Calculated properties

We ran TM on VO (space group R-3m) and found that its unit cell volume (hexagonal axes) is 53.12 Å³, its number of atoms in the cell is 6 and its volume per atom is 8.853 Å³.

When Co2Al2S5 (space group R3m) is calculated with r2SCAN+rVV10, the unit cell volume (hexagonal axes, Z = 24) is 3774 Å³ and the volume per atom is 17.47 Å³.

When Eu2SeF2 (space group I4/mmm) is calculated with DFT-r2SCAN, the unit cell volume is 199.7 Å³ and the number of atoms in the cell is 10.

We ran DFT-r2SCAN on ZrAuIn (space group F-43m, cubic) and found that its unit cell volume is 270.5 Å³ and its number of atoms in the cell is 12.

When SnGe4Te5 (space group I4/m) is calculated with r2SCAN+rVV10, the unit cell volume is 545.2 Å³ and the number of atoms in the cell is 20.

We ran DFT-PBEsol on YLuAl2O6 (space group P-3m1) and found that its unit cell volume (Z = 1) is 114.8 Å³.

When NaSnGaF6 (space group P3, trigonal) is calculated with rVV10, the unit cell volume (Z = 1) is 121.5 Å³ and the volume per atom is 13.50 Å³.

When InGaN2 (space group P-4m2, tetragonal) is calculated with DFT-PBEsol, the unit cell volume is 54.09 Å³ and the number of atoms in the cell is 4.

When SnO2 (space group P3121, trigonal) is calculated with DFT-PBEsol, the unit cell volume is 148.0 Å³ and the number of formula units Z is 3.

We ran vdW-DF2 on CdPb3SSeTe2 (space group Cm, monoclinic) and found that its unit cell volume is 571.8 Å³, its number of formula units Z is 2 and its volume per atom is 35.74 Å³.

When Mg2SiGeO6 (space group R3) is calculated with DFT (LDA), the unit cell volume (hexagonal axes) is 269.7 Å³ and the number of atoms in the cell is 30.

When NaAlSiO4 (space group C2, monoclinic) is calculated with DFT-r2SCAN, the unit cell volume is 557.7 Å³, the number of atoms in the cell is 42 and the volume per atom is 13.28 Å³.

We ran r2SCAN+rVV10 on RhNbF8 (space group P-1, triclinic) and found that its unit cell volume is 1220 Å³ and its number of atoms in the cell is 80.

When Ga2AlP2Sb (space group Cm) is calculated with DFT-PBE, the unit cell volume (Z = 2) is 282.8 Å³ and the volume per atom is 23.56 Å³.

When Hf2TiZrO8 (space group P2/m, monoclinic) is calculated with SevenNet-l3i5 (machine-learned potential), the unit cell volume is 148.3 Å³ and the number of atoms in the cell is 12.

We ran r2SCAN+rVV10 on Pb3Sb2Te6 (space group P2/m, monoclinic) and found that its unit cell volume is 390.9 Å³ and its number of formula units Z is 1.

When Sn5S4Se (space group R-3m) is calculated with HISS+SOC, the unit cell volume (hexagonal axes) is 745.6 Å³ and the number of formula units Z is 3.

When Fr2Pt2Br3Cl3 (space group R-3m, rhombohedral) is calculated with DFT-PBEsol, the unit cell volume (hexagonal axes) is 797.7 Å³ and the number of formula units Z is 3.

When Fe3Co4Ni5 (space group P2/m, monoclinic) is calculated with DFT-PBEsol, the unit cell volume is 126.6 Å³ and the number of formula units Z is 1.

We ran DFT-r2SCAN on K2SrCu (space group Cmcm, orthorhombic) and found that its unit cell volume (16 atoms) is 815.0 Å³.

We ran DFT-r2SCAN on Na2GaAlSi2O8 (space group P-4, tetragonal) and found that its unit cell volume is 186.5 Å³, its number of formula units Z is 1 and its volume per atom is 13.32 Å³.

We ran r2SCAN+D3(BJ) on In5Ga3 (space group Fmmm, orthorhombic) and found that its unit cell volume is 728.7 Å³ and its number of atoms in the cell is 32.

When Cu5Sn (space group R32, rhombohedral) is calculated with DFT-r2SCAN, the unit cell volume (hexagonal axes) is 237.2 Å³ and the number of formula units Z is 3.

We ran DFT (LDA) on BAs (space group P63/mmc) and found that its unit cell volume is 48.09 Å³ and its number of atoms in the cell is 4.